Calculated properties

r2SCAN predicts that cobalt metal (Co) (P63/mmc, No. 194) has a unit-cell volume of 106.9 Å³ and a number of atoms in the cell of 10.
SevenNet-0 (machine-learned potential) predicts that LuCuOTe (P4/nmm, No. 129) has a cell volume of 145.9 Å³ and a number of atoms in the cell of 8.
rigid-ion Morse (force field) predicts that Ba3CaSn2O8 (P-3m1, No. 164) has a unit cell volume (14 atoms) of 252.1 Å³.
r2SCAN gives Co3Ga3O8 (R-3m, No. 166) a cell volume (hexagonal axes) of 427.1 Å³, a number of formula units Z of 3 and a volume per atom of 10.17 Å³.
MACE-MPA-0 (machine-learned potential) predicts that LaAl3O6 (R3) has a conventional cell volume (hexagonal axes) of 309.2 Å³ and a number of atoms in the cell of 30.
rev-vdW-DF2 predicts that Sn3In6Te11Se (Cm) has a unit cell volume of 1298 Å³ and a number of formula units Z of 2.
MACE-MPA-0 (machine-learned potential) predicts that CuInSSe (Pmm2, No. 25) has a cell volume of 94.40 Å³, a number of formula units Z of 1 and a volume per atom of 23.60 Å³.
PBEsol predicts that Hf2PbSiO8 (I-4m2) has a volume of the conventional unit cell of 292.2 Å³ and a number of formula units Z of 2.
r2SCAN+rVV10 predicts that CsHf4N5 (P21/m) has a cell volume (Z = 4) of 720.4 Å³.
r2SCAN gives P2O5 (Fdd2) a cell volume of 708.4 Å³ and a number of formula units Z of 8.
PET-OMAD-S (machine-learned potential) gives RbYS2 (P-3m1) a unit cell volume (4 atoms) of 106.8 Å³.
vdW-DF2 gives Li2CS3 (P21/m, No. 11) a unit cell volume (12 atoms) of 248.6 Å³.
r2SCAN+rVV10 predicts that rock-salt zirconium monoarsenide has a unit cell volume of 161.3 Å³, a number of atoms in the cell of 8 and a volume per atom of 20.16 Å³.
HSE06 gives Al2SeS (R3m, No. 160) a cell volume (hexagonal axes) of 316.4 Å³ and a number of formula units Z of 3.
PBEsol gives Ga2NSb (P3m1, No. 156) a conventional cell volume (12 atoms) of 214.9 Å³.
r2SCAN+rVV10 predicts that CdOI2 (P-1, No. 2) has a unit cell volume (48 atoms) of 1370 Å³.